crystal, space group, functional, result
germanium, -, GFN1-xTB (tight binding), conventional cell volume (8 atoms) 195.0 Å³
Os5AlSi4, "P4/mmm, No. 123", DFT-r2SCAN, unit-cell volume (Z = 1) 127.9 Å³; volume per atom 12.79 Å³
Mn2VO5, C2/c, r²SCAN+rVV10, unit cell volume (32 atoms) 384.3 Å³
ScPtSi2, "Pnma, No. 62", DFT-r2SCAN, unit cell volume (Z = 4) 271.4 Å³